Crystal & Space group & Method & Theoretical band gap with spin-orbit coupling [eV] \\
\hline
CaHfZrIr2 & I-4m2 & DFT-r2SCAN & 0.00 \\